DFT results

At the r2SCAN with HSE06 band edges level, Nb on Zr's site in Hf3ZrO8 [P-1] shows a (0/-1) CTL above the VBM of 4.27 eV.
According to r²SCAN, MoNb$_4$S$_8$ [P6$_3$/mmc] (remark: metallic, and in good metals electrons carry most of the heat) has a bulk/shear modulus ratio of 1.39, a longitudinal wave speed c$_L$ of 6.06 km/s, a transverse acoustic velocity of 3.67 km/s, an average elastic wave velocity v$_m$ of 4.06 km/s, a Debye temperature T$_D$ of 458 K and a κ$_{min}$ of 1.1 W m-1 K-1.
At the HSE06 level, holes in Y4Si2O7S3 [I41/amd] shows a Seebeck coefficient (1e+18 cm⁻³ doping, 900 K) of 719 μV/K, a Seebeck coefficient (1e+19 cm⁻³ doping, 900 K) of 521 μV/K and a Seebeck coefficient (1e+20 cm⁻³ doping, 900 K) of 324 μV/K.
According to r²SCAN, the 151Eu Mössbauer parameters of Ca$_2$EuO$_6$Ta [Pc] has an isomer shift at Eu nuclei (EuF$_3$ standard) of 1.3 mm/s.
At the r²SCAN level, C$_3$LiN$_3$O$_3$Sr [C2/c] (for T = 600 K) shows a median heat-carrier MFP of 6.4 nm, a median speed of heat-carrying phonons of 2.7 km/s and a median lifetime of heat-carrying phonons of 1.9 ps.
According to r²SCAN, CrB-type GaLa has a dω/dP of the highest-frequency phonon of 6.5 cm-1/GPa, a Grüneisen parameter γ$_i$ of the highest-wavenumber mode of 1.66, a minimum mode Grüneisen parameter for frequencies at or above 50 cm-1 of 0.2 and a K of 48 GPa.
According to r²SCAN, cubic Cu1 N1 Nb3 [Pm3̄m, no. 221] (using the Nb₃AuN cell parameters) has an electronic DOS in a window of about ±0.2 eV centered on the Fermi energy of 0.879 states/eV per atom, an intraband plasma frequency ω$_p$ (isotropic average) of 4.029 eV and a bulk resistivity × MFP, directional mean of 9.588 10⁻¹⁶ Ω m².
According to r2SCAN+rVV10, amorphous 43.9Bi$_2$O$_3$-44.6ZrO$_2$-11.5BaO (mol%) (remark: a learned potential made the glass; the cells have voids; this method failed its lab check; its conductivities tend to be low) has a 300 K thermal diffusivity of 0.262 mm²/s.
According to r²SCAN, Sc2NiPt3Si4 [P-4m2] has a calculated density of 9.00 g/cc.
According to r²SCAN, neutral $\mathrm{Vac_{Hg}}$ in CsHgRbTe [F$\bar{4}$3m] (32-atom supercell, elemental reference states) has a defect formation energy of 0.00 eV.
According to WC, CuTiZr$_2$ [P4$_2$/mmc] has a calculated E$_g$ of 0.00 eV.
At the WC level, AlB2-type B$_2$Zr shows an electronic DOS in a window of about ±0.2 eV centered on the Fermi energy of 0.109 states/eV per atom.